Simulation summary

Formula & Symmetry & Theory & E above hull [meV atom⁻¹] & Cohesive energy of the solid [eV per atom] & Total density of states (TDOS) at E_F [per eV per atom] & Bare Sommerfeld coefficient [mJ/(mol K²)] & ρ_calc [g/cm3] & ΔE_f with SOC [eV per atom] \\
\hline
PuCoGeH2 & Cmcm & r²SCAN & 13 & 3.76 & 0.40 & 4.75 & 10.77 & -0.463 \\